First-principles data

crystal  symmetry  method  result
Zr$_4$S$_2$Se$_5$Te  P3m1  r2SCAN+D3(BJ)  unit cell volume (12 atoms) 305.0 Å³
sodium tin sulfide NaSnS$_2$  R$\bar{3}$m  HSE06  unit cell volume (hexagonal axes, Z = 3) 263.5 Å³
MoSi2-type Pd$_2$Hf  -  PBEsol  unit cell volume 98.48 Å³; number of formula units Z 2
barium orthosilicate  P$\bar{3}$m1  r2SCAN  unit cell volume (14 atoms) 239.1 Å³
gallium aluminum nitride Ga$_5$AlN$_6$  P3m1  GFN1-xTB (tight binding)  unit cell volume 153.8 Å³; number of formula units Z 1
SnWTe8  P422  PBEsol  unit cell volume (Z = 1) 325.1 Å³
Ba3Sr2Sn4O13  P4/mmm  r2SCAN+rVV10  unit cell volume (Z = 2) 626.1 Å³; volume per atom 14.23 Å³
CuCo$_2$Ni$_3$ intermetallic  C2/m  PBEsol  unit cell volume (12 atoms) 126.5 Å³
VMnRuCo intermetallic  F$\bar{4}$3m  PBEsol  unit cell volume 196.3 Å³; number of atoms in the cell 16; volume per atom 12.27 Å³
InScSiGeO$_7$  P1  PBEsol  unit cell volume (11 atoms) 134.3 Å³
Cd$_5$Te$_4$S  Imm2  r2SCAN+rVV10  unit cell volume 648.6 Å³; number of formula units Z 2
L12 Au$_3$Pd  Pm$\bar{3}$m  LDA  unit cell volume 63.63 Å³; number of atoms in the cell 4; volume per atom 15.91 Å³